Calculated properties

Calculations on Al2Ga2MgSe6Te2Zn (space group C2) with r2SCAN+rVV10 yield a cell volume V of 729.4 Å³ and a number of atoms in the cell of 28. Calculations on TiFe2Al intermetallic (space group P4/mmm) with DFT (r2SCAN) yield a cell volume V (4 atoms) of 48.62 Å³. With MACE-MPA-0+D3(BJ) (machine-learned potential), we obtain for Ca2GeN4Si (space group I-4) a cell volume V (16 atoms) of 199.6 Å³. Calculations on Mg4ZnO5 (magnesium zinc oxide) (space group Immm) with MACE-MPA-0 (machine-learned potential) yield a cell volume V of 195.0 Å³ and a number of atoms in the cell of 20. Calculations on zinc-blende GeSi (space group F-43m) with vdW-DF-cx yield a cell volume V of 175.2 Å³ and a number of atoms in the cell of 8. With optB88-vdW, we obtain for CsErZnSe3 (cesium erbium zinc selenide) (space group Cmcm) a cell volume V (24 atoms) of 710.2 Å³. With r2SCAN+D3(BJ), we obtain for LiSbO3 (space group R-3) a cell volume V (hexagonal axes, Z = 6) of 332.3 Å³ and a volume per atom of 11.08 Å³. Calculations on Li5TaO5 (lithium tantalum oxide) (space group C2/m) with PET-OMAD-S+D3(BJ) (machine-learned potential) yield a cell volume V (22 atoms) of 205.5 Å³ and a volume per atom of 9.340 Å³. With DFT (r2SCAN), we obtain for LiMg2InF8 (lithium magnesium indium fluoride) (space group P2/c) a cell volume V (Z = 2) of 266.9 Å³. With DFT (PBEsol), we obtain for Pt3Si4 (platinum silicide) (space group C2/m) a cell volume V (14 atoms) of 221.6 Å³. With HSEsol, we obtain for B4C4LiNa3 (space group P-6m2) a cell volume V (12 atoms) of 107.6 Å³. With rev-vdW-DF2, we obtain for YHfZr intermetallic (space group P3m1) a cell volume V (3 atoms) of 74.86 Å³ and a volume per atom of 24.95 Å³. Calculations on Ge4O9Sr (space group C2) with hybrid DFT (HSE06) yield a cell volume V (28 atoms) of 351.7 Å³. With r2SCANh, we obtain for Ra2S4Si (space group Pnma) a cell volume V of 845.0 Å³ and a number of formula units Z of 4. Calculations on Cs2SnHgBr6 (cesium tin mercury bromide) (space group R-3) with vdW-DF yield a cell volume V (hexagonal axes, 30 atoms) of 1151 Å³. Calculations on AgBr5ClCs2Pb (space group I4mm) with hybrid DFT (HSE06) yield a cell volume V (Z = 2) of 708.3 Å³ and a volume per atom of 35.41 Å³. With DFT (PBEsol), we obtain for Hf2AgZn2 intermetallic (space group P4/mbm) a cell volume V (Z = 2) of 173.8 Å³. With CHGNet 0.3.0 (machine-learned potential), we obtain for bixbyite O3Sc2 a cell volume V of 973.4 Å³, a number of atoms in the cell of 80 and a volume per atom of 12.17 Å³. Calculations on K3CrO4 (potassium chromium oxide) (space group I-42m) with DFT (PBE) yield a cell volume V of 329.0 Å³ and a number of atoms in the cell of 16. With DFT (r2SCAN), we obtain for Ag6Au2Al intermetallic (space group Immm) a cell volume V (18 atoms) of 306.6 Å³. Calculations on ZnPd3 intermetallic (space group I4/mmm) with hybrid DFT (HSE06) yield a cell volume V of 117.6 Å³ and a number of atoms in the cell of 8. With DFT (r2SCAN), we obtain for AlB2-type B2Hf a cell volume V of 29.67 Å³ and a number of atoms in the cell of 3. Calculations on GeTi3O8 (space group P2/m) with rigid-ion Morse (force field) yield a cell volume V (Z = 1) of 122.3 Å³ and a volume per atom of 10.19 Å³. With DFT (r2SCAN), we obtain for AgPd2Se3 (silver palladium selenide) (space group P-3m1) a cell volume V (Z = 2) of 246.2 Å³. With DFT (r2SCAN), we obtain for ScZr2N3 (scandium zirconium nitride) (space group P-3m1) a cell volume V (Z = 1) of 70.98 Å³. With DFT (r2SCAN), we obtain for NPSc2 (space group P63/mmc) a cell volume V of 118.8 Å³ and a number of atoms in the cell of 8. Calculations on Cu4GeSiTe6 (space group Cm) with HSEsol yield a cell volume V of 617.4 Å³ and a number of formula units Z of 2. Calculations on IrAg2CuAl4 (space group P3m1) with DFT (r2SCAN) yield a cell volume V of 125.6 Å³ and a number of formula units Z of 1. Calculations on rock-salt CaTe (space group Fm-3m) with DFT (PBEsol) yield a cell volume V (Z = 4) of 250.0 Å³. With DFT (r2SCAN), we obtain for sulvanite Cu3S4V a cell volume V of 155.5 Å³ and a number of atoms in the cell of 8. With hybrid DFT (HSE06), we obtain for Sc3TiPt2 intermetallic (space group P4/mmm) a cell volume V (Z = 1) of 111.7 Å³. Calculations on NbVW14 intermetallic (space group Cmmm) with DFT (r2SCAN) yield a cell volume V (Z = 2) of 507.2 Å³ and a volume per atom of 15.85 Å³.